{"compound": "triclinic AlPTe3Se", "space_group": "P1", "method": "r2SCAN", "remark": "doubtful", "ε∞ (isotropic average)": 8.399, "n∞ (orientational average)": 2.898}
{"compound": "monoclinic Li2Al2SSe3", "space_group": "C2", "method": "r2SCAN+D3(BJ)-ATM", "ε∞ (isotropic average)": 4.436, "n∞ (orientational average)": 2.106}
{"compound": "CaIn2TiO6", "space_group": "R3", "system": "at 3 GPa", "method": "r2SCAN+D3(BJ)", "ε∞ (isotropic average)": 4.528, "n∞ (orientational average)": 2.128, "extraordinary minus ordinary refractive index": -0.081}
{"compound": "rhombohedral Ag2TlBiCl6", "space_group": "R3", "method": "PBEsol", "ε∞ (isotropic average)": 4.572, "n∞ (orientational average)": 2.138}
{"compound": "brownmillerite Ba2In2O5", "method": "r2SCAN+D4", "ε∞ (isotropic average)": 4.160, "n∞ (orientational average)": 2.039}
{"compound": "spinel CdAl2O4", "space_group": "Fd-3m", "method": "PBEsol+D4", "ε∞ (isotropic average)": 3.747, "n∞ (orientational average)": 1.936, "extraordinary minus ordinary refractive index": 0.000}
{"compound": "tetragonal K2O", "space_group": "P4_2/mnm", "method": "PBEsol", "remark": "doubtful", "ε∞ (isotropic average)": 3.629, "n∞ (orientational average)": 1.905}
{"compound": "triclinic In2AlGaS4", "space_group": "P1", "method": "r2SCAN", "ε∞ (isotropic average)": 7.368, "n∞ (orientational average)": 2.714}
{"compound": "monoclinic MgZnPN3", "space_group": "Cm", "system": "1/1 SL", "method": "N12", "ε∞ (isotropic average)": 4.614, "n∞ (orientational average)": 2.148}
{"compound": "tetragonal ZrTiPt2Si2", "space_group": "P-4m2", "system": "under biaxial strain of -1.6% in the (100) plane", "method": "r2SCAN", "remark": "doubtful", "ε∞ (isotropic average)": 15.68, "n∞ (orientational average)": 3.960}
{"compound": "orthorhombic CdZnSeTe", "space_group": "I2_12_12_1", "method": "PBEsol", "remark": "doubtful", "ε∞ (isotropic average)": 8.691, "Tr(κL)/3 at 300 K [W/(m·K)]": 4.401, "isotropic average of the lattice thermal conductivity tensor at 300 K in the absence of isotopic disorder [W/(m·K)]": 4.471, "n∞ (orientational average)": 2.948}
{"compound": "rhombohedral CsRbCdSnCl6", "space_group": "R3", "method": "PBEsol", "ε∞ (isotropic average)": 3.949, "n∞ (orientational average)": 1.987}